DFT results

Within r2SCAN+D3(BJ), Hf2SnS2Se4 (space group P3m1) (at 1 GPa) is found to have a calculated band gap of 0.67 eV.

Electrons in Na3Rh(NO2)6 (space group R-3m) was studied in r2SCAN + spin-orbit coupling (remark: The electrons are so heavy that they may hop rather than move in bands, which the calculation assumes), where its thermoelectric power at 600 K and a carrier density of 1e+18 cm⁻³ equals -817 μV/K, its thermoelectric power at 600 K and a carrier density of 1e+19 cm⁻³ equals -618 μV/K, its thermoelectric power at 600 K and a carrier density of 1e+20 cm⁻³ equals -419 μV/K and its thermoelectric power at 600 K and a carrier density of 1e+21 cm⁻³ equals -217 μV/K.

a tetragonal Sn$_3$Mn$_8$Ca$_4$K$_4$Sb$_5$(001) slab (space group P4mm, tetragonal) was studied in r²SCAN, where its surface formation energy equals 0.12 J/m2.

Within r2SCAN0, rhombohedral HfHgBr$_6$ (space group R$\bar{3}$, rhombohedral) (using the HgHfCl$_6$ cell parameters) is found to have a calculated band gap of 3.53 eV.

The complex formed by the O self-interstitial and a Sn dopant on an In site in cubic indium oxide was studied in HSE, where its total magnetic moment in charge state +1 equals 0 Bohr magnetons.

triclinic C$_{24}$H$_{15}$F$_6$O$_8$PS$_8$ (space group P$\bar{1}$, triclinic) was studied in HSE06+D3, where its average volume per atom equals 11.6 Å³ per atom.

Within PET-OMat-S (machine-learned potential), orthorhombic PdCo$_3$ (space group Pmmn, orthorhombic) is found to have an average volume per atom of 12.1 Å³ per atom.

orthorhombic CuAg$_2$F$_4$ (space group Cmce, orthorhombic) (biaxially strained by +0.5% in the (001) plane) was studied in r²SCAN, where its maximum first-shell bond length around silver equals 2.513 Å and its ε$_⊥$ (normal to the (001) plane) equals -0.795 %.